DFT results

crystal & space group & case & method & result \\
\hline
PdP$_2$S$_6$ & C2, no. 5 & - & r2SCAN+rVV10 & computed E$_g$ 0.71 eV \\
Fm-3m Mg2Ge(110) on P212121 Ag2SiO3(011) & - & - & r2SCAN+rVV10 & work of separation per unit area 2.69 J m-2; closest atomic contact across the interface 1.97 Å; interface dipole potential 0.481 eV \\
Ba6PdPtIn & P312 & - & DFT-r2SCAN & DOS at E$_F$ 0.61 per eV per atom \\
SrO$_2$ & Pnma, no. 62 & (201) face, O termination above Sr, from the bulk band edges & DFT-HSE06 & E$_{vac}$ − E$_{VBM}$ 4.66 eV \\